Calculated properties

[r²SCAN] TiRhZn2 in F-43m: λ at the reflectance dip = 400 nm, dip reflectivity R_dip = 40 %
[r2SCAN+rVV10] ordered WTe₀.₅Se₁.₅ in Pm, No. 6: λ at the reflectance dip = 570 nm, dip reflectivity R_dip = 32 %
[r²SCAN] Co₃Cu in R3̄m, No. 166: λ at the reflectance dip = 420 nm, dip reflectivity R_dip = 57 %
[r²SCAN] CaScMgPt₂ in I4̄m2, No. 119: λ at the reflectance dip = 470 nm, dip reflectivity R_dip = 39 %
[r²SCAN] YAu₂Ga in R3̄m, No. 166: λ at the reflectance dip = 460 nm, dip reflectivity R_dip = 35 %
[r²SCAN] ScMg₂Au₂ in Pmmn, No. 59: λ at the reflectance dip = 470 nm, dip reflectivity R_dip = 51 %
[r²SCAN] MgRu₅Si₄ in P4/mmm, No. 123: λ at the reflectance dip = 590 nm, dip reflectivity R_dip = 36 %
[r²SCAN] YMgPd₆ in P4/mmm, No. 123: λ at the reflectance dip = 610 nm, dip reflectivity R_dip = 45 %
[r²SCAN] Co5Ni3 in Cmmm: λ at the reflectance dip = 520 nm, dip reflectivity R_dip = 59 %
[r²SCAN] Ba₃Ga₂Si₄ in C2/m, No. 12: λ at the reflectance dip = 630 nm, dip reflectivity R_dip = 30 %
[r²SCAN] VFe₂Ru in F4̄3m, No. 216: λ at the reflectance dip = 610 nm, dip reflectivity R_dip = 55 %
[r²SCAN] Zr₂WZn in P4/mmm, No. 123: λ at the reflectance dip = 520 nm, dip reflectivity R_dip = 46 %
[r2SCAN+rVV10] BaAg₂BiAs in P4/nmm, No. 129: λ at the reflectance dip = 690 nm, dip reflectivity R_dip = 32 %
[r²SCAN] SrPt₂Zn₉ in I4₁/amd, No. 141: λ at the reflectance dip = 470 nm, dip reflectivity R_dip = 54 %
[r2SCAN+rVV10] RaHfAs₂ in R3̄m, No. 166: λ at the reflectance dip = 440 nm, dip reflectivity R_dip = 28 %
[r²SCAN] GaNbS₂ in P6̄m2, No. 187: λ at the reflectance dip = 640 nm, dip reflectivity R_dip = 30 %
[r²SCAN] La₃Zn₄Si₄ in Immm, No. 71: λ at the reflectance dip = 680 nm, dip reflectivity R_dip = 47 %
[r²SCAN] Pd₂ZrAl in P4/mmm, No. 123: λ at the reflectance dip = 420 nm, dip reflectivity R_dip = 31 %
[r²SCAN] Sr₂Au₃ZnSn₄ in P4̄m2, No. 115: λ at the reflectance dip = 700 nm, dip reflectivity R_dip = 46 %
[r²SCAN] CuAg2Al6 in Immm: λ at the reflectance dip = 620 nm, dip reflectivity R_dip = 34 %
[r2SCAN+rVV10] Rb₂Hg₂SnI₄ in I4/mmm, No. 139: λ at the reflectance dip = 720 nm, dip reflectivity R_dip = 21 %
[r²SCAN] LaPd₆Au₆ in Immm, No. 71: λ at the reflectance dip = 390 nm, dip reflectivity R_dip = 45 %
[r²SCAN] ZrCu₆Ga₆ in Immm, No. 71: λ at the reflectance dip = 480 nm, dip reflectivity R_dip = 54 %
[r²SCAN] Ca₂MgIr₂In₃ in Cm, No. 8: λ at the reflectance dip = 440 nm, dip reflectivity R_dip = 47 %
[r²SCAN] Ti₂VGaC in P4/mmm, No. 123: λ at the reflectance dip = 600 nm, dip reflectivity R_dip = 47 %
[r²SCAN] Sr₂RhAg in Amm2, No. 38: λ at the reflectance dip = 430 nm, dip reflectivity R_dip = 46 %
[r²SCAN] ordered Zr₀.₅Ti₁.₅CS in P3m1, No. 156: λ at the reflectance dip = 440 nm, dip reflectivity R_dip = 34 %
[r²SCAN] LaAu2Ge2 in I4/mmm: λ at the reflectance dip = 740 nm, dip reflectivity R_dip = 50 %
[r²SCAN] hafnium metal in Fm3̄m, No. 225: λ at the reflectance dip = 420 nm, dip reflectivity R_dip = 42 %
[r²SCAN] PtAuSn₂ in P3̄m1, No. 164: λ at the reflectance dip = 710 nm, dip reflectivity R_dip = 65 %
[r²SCAN] SrCu₂Si in Cmcm, No. 63: λ at the reflectance dip = 540 nm, dip reflectivity R_dip = 47 %
[r²SCAN] Ca₂Au₅Ga₃ in P4̄m2, No. 115: λ at the reflectance dip = 610 nm, dip reflectivity R_dip = 57 %